{"formula": "YSnF7", "sg": "P2_1/c, No. 14", "case": "Y-on-Sn antisite defect", "xc": "r2SCAN with HSE06 band edges", "remark": "further charges may be stable", "ZPL energy for electron capture by the 0 charge state [eV]": 4.67, "lattice reorganization energy λ (e⁻ capture, initial q = 0) [eV]": 2.73, "avg. phonon energy (e⁻ capture at q = 0) [meV]": 51, "lower limit of the Huang-Rhys parameter for electron capture at q = 0": 53.5, "classical barrier for electron capture by multiphonon emission at a center of charge 0 [eV]": 0.34, "peak photon energy emitted if electron capture by the 0 charge state is radiative [eV]": 1.94}
{"formula": "Ge3SiO8", "sg": "P3_221, No. 154", "case": "H interstitial defect", "xc": "DD-RSH-CAM", "(+/−) thermodynamic transition level above the valence band edge [eV]": 6.71, "(+/−) thermodynamic transition level below the conduction band edge [eV]": 2.37}
{"formula": "Sc2Ti3Si4", "sg": "Pnma", "case": "double counting: fixed, bands: r2scan, kelvin: 600", "xc": "r2SCAN+DMFT at 600 K with a fixed double counting, paramagnetic", "paramagnetic DMFT band gap [eV]": 0.0, "DMFT mass renormalization": 1.10, "Sommerfeld coefficient γ per formula unit from DMFT [mJ/(mol K²)]": 20.0, "maximum persistent local moment μ_loc (one Cartesian component, paramagnetic DMFT) [μ_B]": 0.20, "maximum root-mean-square z component of the instantaneous local moment in DMFT [μ_B]": 1.63}
{"formula": "Cu2Cr3TaS8", "sg": "Pm", "xc": "r2SCAN", "magnetic moment [μ_B/atom]": 0.0}
{"formula": "CrFe3Pd6", "sg": "P2_1/m, No. 11", "xc": "r2SCAN", "Drude plasma energy ħΩ_p [eV]": 2.90, "vF,rms [×10⁵ m/s]": 2.61, "product of electrical resistivity ρ and carrier mean free path λ [×10⁻¹⁶ Ω m²]": 21.9, "smallest intraband plasma frequency [eV]": 2.52, "Drude plasma energy (maximum over directions) [eV]": 3.36, "ρλ product along the best axis [×10⁻¹⁶ Ω m²]": 18.4}
{"formula": "AlTi3S6", "sg": "P-1, No. 2", "case": "double counting: fixed, bands: pbesol, kelvin: 600", "xc": "PBEsol+DMFT at 600 K with a fixed double counting, paramagnetic", "paramagnetic DMFT band gap [eV]": 0.0, "DMFT mass renormalization": 1.43, "Sommerfeld coefficient γ per formula unit from DMFT [mJ/(mol K²)]": 28.2, "maximum persistent local moment μ_loc (one Cartesian component, paramagnetic DMFT) [μ_B]": 0.41, "maximum root-mean-square z component of the instantaneous local moment in DMFT [μ_B]": 1.56}
{"formula": "orthorhombic Sb2Se3(100)/tetragonal ZnGa2Te4(100) heterointerface", "xc": "r2SCAN+rVV10 with HSE06 band edges", "barrier height for holes going from Sb2Se3 to ZnGa2Te4 [eV]": 0.48, "barrier height for electrons going from ZnGa2Te4 to Sb2Se3 [eV]": 0.28}
{"formula": "Sc2Ga4AlInO12", "sg": "C2, No. 5", "case": "+2% [100] uniaxial strain", "xc": "HSE06", "calculated smallest direct gap [eV]": 4.613}
{"formula": "Y2TeSe2", "sg": "Immm, No. 71", "case": "Zr replacing Y", "xc": "r2SCAN+rVV10 with HSE06 band edges", "remark": "further charges may be stable", "(+/0) thermodynamic transition level above the valence band edge [eV]": 1.69, "donor ionization energy (+/0) [eV]": 0.44}
{"formula": "Fr2LiInAs2", "sg": "Ibam", "xc": "r2SCAN+rVV10", "calculated Eg (direct) [eV]": 1.11, "calculated band gap including spin-orbit coupling [eV]": 0.99, "calculated minimum direct band gap with spin-orbit coupling [eV]": 1.03}
{"formula": "CaY2Pd9", "sg": "P4/mmm, No. 123", "xc": "r2SCAN", "heat of formation [eV/atom]": -0.8}
{"formula": "C13H18BF4NO2", "sg": "P2_1, No. 4", "xc": "r2SCAN+rVV10", "convex hull distance ΔE_hull [meV/atom]": 127, "cohesive energy per atom [eV/atom]": 4.78, "mass per unit volume [g/cm^3]": 1.48}
{"formula": "(010) C12H8AgN2O4 surface", "sg": "P2_1/c, No. 14", "case": "H (out of CH) termination above N, a half-occupied layer of C, O (out of CO), H, a half-occupied layer of C, C (out of CO), a half-occupied layer of C, C, C (out of CH) and H, from the bulk band edges", "xc": "r2SCAN+rVV10", "surface ionization energy [eV]": 6.6}
{"formula": "HfNiPt6", "sg": "P4/mmm", "xc": "r2SCAN + spin-orbit coupling", "Ni orbital moment for magnetization along the c axis [μ_B]": 0.061, "orbital moment μL of Ni for spins parallel to the a axis [μ_B]": 0.058}
{"formula": "rhombohedral dibismuth tritelluride", "case": "self-trapped electron", "xc": "r2SCAN+rVV10", "remark": "no self-trapped carrier was found", "trapping energy [eV]": 0.00}
{"formula": "Hf2Zr2Ti3N7", "sg": "R3m", "xc": "PBEsol+DMFT", "max. long-lived d moment (PM state) [μ_B]": 0.099, "largest instantaneous d-shell magnetic moment [μ_B]": 1.432}
{"formula": "2H-tungsten(IV) telluride", "sg": "P6_3/mmc, No. 194", "case": "F replacing Te", "xc": "r2SCAN+rVV10 with HSE06 band edges", "zero-phonon line for hole capture in charge state 0 [eV]": 0.71, "Franck-Condon shift dFC for capture of a hole by a center of charge 0 [eV]": 0.35, "⟨ħω⟩ (h⁺ capture, initial q = 0) [meV]": 14, "lower bound on the Huang–Rhys factor S for hole capture in charge state 0": 25.6, "classical barrier for nonradiative hole capture in charge state 0 [eV]": 0.09, "emission peak energy for radiative hole capture in charge state 0 [eV]": 0.35}
{"formula": "Sc5Pt6Al", "sg": "Immm", "xc": "r2SCAN", "real permittivity ε′ at 633 nm": -6.9, "dielectric loss factor ε″ at 633 nm wavelength": 6.1}
{"formula": "Fe2CuGe2", "sg": "Pmma, No. 51", "xc": "r2SCAN", "reflection dip wavelength λ_dip [nm]": 700, "reflectance at the local minimum of the reflection spectrum [%]": 49}
{"formula": "MgZr4N6", "sg": "C2/m, No. 12", "case": "temperature: 300", "xc": "Boltzmann equation in PBEsol", "mean κL at 300 K (BTE, PBEsol) [W/(m K)]": 6.06, "phonon thermal conductivity κph in the direction where it is lowest, from the Boltzmann equation with the PBEsol functional at 300 K [W/(m K)]": 4.18, "ratio of κph in the most conductive direction to that in the least conductive (300 K, Boltzmann equation, PBEsol)": 1.78, "average phonon linewidth-to-frequency ratio at 300 K from the Boltzmann transport equation with PBEsol [%]": 2.74, "fraction of lattice thermal conductivity due to wave-like tunneling at 300 K from the Boltzmann transport equation with PBEsol [%]": 8.67}
{"formula": "(010) CsHgFCl2 surface", "sg": "P2_1/m, No. 11", "case": "11.2 Å slab", "xc": "HSE06", "remark": "doubtful: it includes the strain energy of another functional's geometry", "γ_surf [J m⁻²]": 0.1}
{"formula": "Mn3Pt4Au", "sg": "Pmmm, No. 47", "xc": "r2SCAN", "Drude plasma energy ħΩ_p [eV]": 4.38, "vF,rms [×10⁵ m/s]": 6.86, "product of electrical resistivity ρ and carrier mean free path λ [×10⁻¹⁶ Ω m²]": 18.8, "smallest intraband plasma frequency [eV]": 3.88, "Drude plasma energy (maximum over directions) [eV]": 5.04, "ρλ product along the best axis [×10⁻¹⁶ Ω m²]": 14.8}
{"formula": "V4O3F5", "sg": "Cm, No. 8", "xc": "r2SCAN+U", "hole effective mass at 13° from the a* axis [m_e]": 1.2, "hole effective mass along the b axis [m_e]": 6.0, "effective mass of holes at 13° to the c-axis [m_e]": 17}
{"formula": "Ga2AlAs2Sb", "sg": "Pm", "case": "neutral As vacancy (site 4 of 4), 24-atom cell, from the pure elements", "xc": "AM05", "remark": "doubtful: it includes the strain energy of another functional's geometry", "E_f [eV]": 3.2}